First-principles data

Calculations on LaBiO3 (R-3) with r2SCAN yield a unit cell volume (hexagonal axes) of 519.0 Å³ and a number of formula units Z of 6.